Simulation summary

Q: What does r2SCAN meta-GGA give for intermetallic ScPt4Zn3 [I4/mmm]?
A: The colour CIELAB (L*) is 80, the colour CIELAB (a*) is -1, the colour CIELAB (b*) is 2 and the colour CIELAB (C*) is 3.